compound	space group	case	functional	remark	result
3C-SiC	F-43m	N on C's site, in the growth that favours it most	r2SCAN with HSE06 band edges	further charges may be stable	defect formation energy of the +1 charge state for E<sub>F</sub> at the valence band edge -1.34 eV; defect formation energy of the 0 charge state for E<sub>F</sub> at the valence band edge 0.85 eV
Cs3HSe	Pmmn	-	r2SCAN + SOC	-	spin-splitting energy ΔE (VB) 0.00 meV; spin-splitting coefficient α<sub>VB</sub> 0.00 eV Å; spin splitting of the conduction band 0.00 meV; k-linear conduction-band spin-splitting coefficient 0.00 eV Å
Ag2SbTe3	Immm	-	r2SCAN+rVV10	-	L* 81; CIE a* -2; b* coordinate in CIELAB colour space -4; C* (CIELAB color) 4
K<sub>2</sub>NaBAs<sub>2</sub>	C2/m, No. 12	-	DFT-HSE06	-	calculated smallest direct gap 2.24 eV; calculated E<sub>gap</sub> with SO coupling 2.12 eV
W<sub>6</sub>PtCu	P4/mmm, No. 123	-	EAM (force field)	-	atomic volume 16.7 Å³/atom
BaLaH<sub>5</sub>	C2/c, No. 15	-	DFT-PBEsol	-	frequency of the lowest Γ-point optical mode (negative values denote imaginary frequencies) -367.2 cm⁻¹; relative permittivity ε<sub>r</sub> (electronic contribution, averaged over directions) 5.079; direction-averaged n(0) 2.254
ScPd<sub>4</sub>Zn<sub>3</sub>	R-3m, No. 166	-	DFT-r2SCAN	-	ε″ (interband, 0.5 eV) 58; ε″ (interband, 0.75 eV) 23; ε″ (interband, 1 eV) 14; ε″ (interband, 1.25 eV) 11; ε″ (interband, 1.5 eV) 12; ε″ (interband, 2 eV) 14
BaBi<sub>2</sub>F<sub>12</sub>	P1, No. 1	-	r2SCAN+rVV10	-	in-plane m<sub>e</sub>* 1.2 m_e; electron effective mass m<sub>n</sub>* (density of states) 1.2 m_e; effective DOS N<sub>c</sub> (T = 300 K) 3.5e+19 cm⁻³; energy separation between the two lowest conduction bands 0.80 eV; valence-band hole effective mass 24 m_e; in-plane hole effective mass m*<sub>h</sub>,∥ 16 m_e
SrCaTi<sub>2</sub>Ge<sub>2</sub>O<sub>10</sub>	P2<sub>1</sub>, No. 4	-	Boltzmann equation in r2SCAN	-	fractional contribution of intermode tunnelling to κ<sub>ph</sub> at T = 300 K from the phonon Boltzmann equation in r2SCAN 24.21 %; anisotropy factor κ<sub>lat</sub>(max)/κ<sub>lat</sub>(min) at T = 300 K from the BTE with the r2SCAN meta-GGA 1.30; lattice thermal conductivity along the least conductive direction at 300 K (BTE, r2SCAN) 2.86 W/(m·K); r2SCAN Boltzmann-equation mean phonon linewidth relative to frequency at 300 K 2.80 %; BTE-calculated mean phonon thermal conductivity κ<sub>ph</sub> at 300 K using the r²SCAN functional 3.28 W/(m·K)
BaF<sub>2</sub> (111) [Fm-3m]/1L-MoSe<sub>2</sub>	-	-	r2SCAN+rVV10	this method missed its lab check	bulk static ε<sub>r</sub> of the film material along the surface normal 7.33; optical dielectric constant of the film's bulk crystal along the film normal 2.30
PtTiF<sub>4</sub>	P2<sub>1</sub>/m, No. 11	-	r2SCAN+U	the magnetic order is undecided	magnetization M 0.07 μB per atom
Pr<sub>3</sub>AsS<sub>5</sub>Cl<sub>2</sub>	Cc, No. 9	-	r2SCAN+rVV10	4f moments left out	magnetization M 0.00 μB per atom
Ta3W2Ni	P4/mmm	-	r2SCAN+rVV10	-	D(E) averaged from about 0.2 eV below to about 0.2 eV above E<sub>F</sub> 0.962 states/eV per atom
SrAu<sub>4</sub>Sb	F-43m, No. 216	121Sb Mössbauer spectrum	DFT-r2SCAN	-	Sb isomer shift relative to InSb -3.34 mm/s; Sb quadrupole coupling constant 0.00 mm/s
Ba<sub>6</sub>GeO<sub>2</sub>	C2/m, No. 12	-	r2SCAN+rVV10	-	monolayer thickness excluding van der Waals radii 5.71 Å; repeat distance per layer in the bulk 8.16 Å; minimum interlayer atom–atom distance 4.00 Å
NbMo<sub>7</sub>	P4/mmm, No. 123	vanadium-on-molybdenum substitution (site 1 of 4), 1 out of 28	DFT-HSE06	-	substitutional energy -0.39 eV
glassy Al<sub>0.58</sub>Si<sub>0.22</sub>Sr<sub>0.2</sub>O<sub>1.51</sub>	-	-	r2SCAN+rVV10	a learned potential made the glass	density 3.12 g/cm³
Rb2BiNpSe4	P2/m	-	r2SCAN+rVV10 shifted to the HSE06 gap	-	calculated absorption edge offset above E<sub>g</sub> 0.60 eV; direct absorption onset at α = 10 μm⁻¹ 3.02 eV; direct contribution to the absorption coefficient at 589 nm 0.14 per μm; theoretical maximum power conversion efficiency of a 0.5 μm thick solar cell from direct absorption 12.0 %
Ti4C2AsP	P-6m2	on the lattice of Ti4C2SbP	DFT-r2SCAN	-	D(E) averaged from about 0.2 eV below to about 0.2 eV above E<sub>F</sub> 0.631 states/eV per atom
In<sub>5</sub>Pb<sub>2</sub>Te<sub>2</sub>	P4/nmm, No. 129	(110) surface plane	r2SCAN+rVV10	-	surface energy σ 0.43 J/m²
ScV<sub>2</sub>Fe<sub>9</sub>	R-3m, No. 166	-	DFT-r2SCAN	-	electric field gradient V<sub>zz</sub> at Sc 3.18 ×10²¹ V/m²; η<sub>Q</sub>(Sc) 0.00; Sc quadrupolar coupling constant C<sub>Q</sub> (absolute value) 16.9 MHz; highest-frequency Sc NQR line 3.62 MHz; electric field gradient V<sub>zz</sub> at V 0.78 ×10²¹ V/m²; η<sub>Q</sub>(V) 0.00
RbCuHfSe<sub>3</sub>	Cmcm, No. 63	-	DFT-r2SCAN	-	G-modulus 25 GPa; modulus of elasticity 61 GPa
BaUO<sub>4</sub>	Pbcm, No. 57	-	r2SCAN shifted to the HSE06 gap	-	real part of the refractive index for E ∥ a at 589 nm 2.09; n (E ∥ b, λ = 589 nm) 2.05; refractive index n<sub>c</sub> at 589 nm 2.06
ScPt<sub>3</sub>Ge	P4mm, No. 99	with the lattice vectors of YPt<sub>3</sub>Ge	HSE12s	-	calculated band gap E<sub>g</sub> 0.00 eV
Ni2In-type CaH2	P63/mmc	-	HSE06 + SOC	-	intrinsic thermopower at 900 K 229 μV K⁻¹
TiNbSi<sub>4</sub>	F222, No. 22	(110) surface plane, 4.1 Å thin film	DFT-r2SCAN	doubtful	D(E) averaged from about 0.2 eV below to about 0.2 eV above E<sub>F</sub> 0.672 states/eV per atom
Hf<sub>3</sub>Zr<sub>2</sub>Sn<sub>2</sub>	C2/m, No. 12	-	DFT-r2SCAN	-	plasma frequency 2.38 eV; root mean square (RMS) electron velocity on the Fermi surface 2.62 ×10⁵ m/s; interconnect figure of merit ρλ 24.4 ×10⁻¹⁶ Ω m²; minimum plasma frequency 2.13 eV; largest intraband plasma frequency 2.67 eV; resistivity × MFP along the best axis 19.7 ×10⁻¹⁶ Ω m²
BaZn<sub>2</sub>Sb<sub>2</sub>	Pnma, No. 62	-	HSE06 + SOC	-	intrinsic S<sub>aa</sub>(300 K) 146 μV K⁻¹; intrinsic S<sub>aa</sub>(600 K) 121 μV K⁻¹; intrinsic S<sub>aa</sub>(900 K) 114 μV K⁻¹; Seebeck tensor component S<sub>bb</sub> at 300 K without doping -169 μV K⁻¹; Seebeck tensor component S<sub>bb</sub> at 600 K without doping -164 μV K⁻¹; Seebeck tensor component S<sub>bb</sub> at 900 K without doping -162 μV K⁻¹
Nb3B4	Immm	-	PET-OMat-S (machine-learned potential)	-	frequency of the lowest Γ-point optical mode (negative values denote imaginary frequencies) 189.1 cm⁻¹
Dy<sub>2</sub>OS<sub>2</sub>	P2<sub>1</sub>/c, No. 14	magnesium-on-dysprosium substitution (Mg<sub>Dy</sub>), at (0.08, 0.14, 0.32) on a 4e lattice site	r2SCAN with HSE06 band edges	further charges may be stable	number of unpaired electrons outside 4f shells in charge state 0 1; number of unpaired electrons outside 4f shells in charge state -1 0.00
BaAs2	Pc	P on As's site, site 2a at 0.11 0.49 0.24, in the growth that favours it most	r2SCAN+rVV10 with HSE06 band edges	-	defect formation energy of the 0 charge state for E<sub>F</sub> at the valence band edge 0.07 eV
Ag2HgSnTe2S2	No. 5	V_Ag center, in the growth that favours it most	r2SCAN+rVV10 with HSE06 band edges	-	formation energy (E<sub>F</sub> = E<sub>g</sub>/2) 0.40 eV